DFT results

r2SCAN meta-GGA gives CsZn4P3 in P4/mmm a rms displacement at 298 K (Cs, c) of 0.143 Å, a rms displacement at 298 K (Cs, perpendicular to c) of 0.138 Å, a rms displacement at 298 K (Zn, c) of 0.132 Å, a rms displacement at 298 K (Zn, perpendicular to c) of 0.112 Å, a rms displacement at 298 K (P, c) of 0.099 Å and a rms displacement at 298 K (P, perpendicular to c) of 0.099 Å.

r2SCAN meta-GGA predicts that substitutional Ca on the Mg site (site 6 of 6) in Mg4YCu in #65 (1 in 32) has a density of states within about 0.4 eV of the Fermi level of 0.503 states/eV per atom.

mBEEF predicts that Pb2ZrO2Se2 in #139 has a hole mass (harmonic mean over directions) of 0.262 m_e.

r2SCAN meta-GGA predicts that CaRh2In2 (201) in #127 (Rh-terminated, with In beneath) has an outer atoms move out from slab middle (Rh) of -0.38 Å.

r2SCAN meta-GGA predicts that HfTiN in #65 has a nearest neighbours (Ti–N) of 2.10 Å and a nearest neighbours (Hf–N) of 2.19 Å.

r2SCAN meta-GGA predicts that GdMnCu4 in #65 (remark: the magnetic order is undecided) has a net magnetic moment of 0.0 μB/atom.

MS-B86bl gives BaAg2Sn2 (100) in #139 (9.6 Å film) (remark: doubtful: it includes the strain energy of another functional's geometry) a surface energy of 0.7 J/m2.

r²SCAN+rVV10 gives TaSe in #166 a volume of 21 Å³/atom.

r²SCAN+rVV10 shifted to the HSE06 gap predicts that RbAuThSe3 in #63 has a theoretical onset above band gap of 0.17 eV, an onset of direct absorption at 10 per μm of 3.23 eV, a direct absorption at 589 nm of 0.00 per μm and an efficiency of an ideal solar cell 0.5 μm thick by direct absorption of 9.9 %.

r2SCAN meta-GGA gives Sr2Cu3Zn2 in C2/m a quadrupole coupling size (Zn) of 20.2 MHz and a highest NQR line (Zn) of 6.04 MHz.

r²SCAN with spin–orbit coupling predicts that holes in brannerite-type ZnV2O6 in C2/m has a Seebeck coefficient at 900 K (doping 1e+18 per cm³) of 768 μV/K, a Seebeck coefficient at 900 K (doping 1e+19 per cm³) of 570 μV/K, a Seebeck coefficient at 900 K (doping 1e+20 per cm³) of 372 μV/K and a Seebeck coefficient at 900 K (doping 1e+21 per cm³) of 183 μV/K.

r2SCAN meta-GGA predicts that Ba5AlIr2O11 in #62 has a shear modulus of 41.7 GPa, a Young's modulus of 108 GPa, a Poisson ratio of 0.30, a density of 7.05 g/cm³, a hydrostatic bulk modulus of 89.0 GPa and a universal anisotropy index of 0.30.

r²SCAN+rVV10 predicts that KSmO2 in #194 has a volume of 17 Å³/atom.

HSE06+D3 gives In3Al3Se2Te4 in #8 (-1% biaxial strain in the (001) plane) a lattice constant a of 18.68 Å, a lattice constant b of 4.013 Å, a lattice constant c of 10.59 Å, a density of 4.754 g/cm³, a mean distance to the nearest neighbour of 2.623 Å and a shortest distance from Al to its first shell of neighbours of 2.489 Å.

MACE-MPA-0 (machine-learned potential) gives MnNi2Al in #225 a volume of 12 Å³/atom.

r2SCAN meta-GGA predicts that the (100) surface of half-Heusler ScPdSb in F-43m (ending in half a plane of Pd over ScSb) has an outer atoms move out from slab middle (Pd) of -0.37 Å.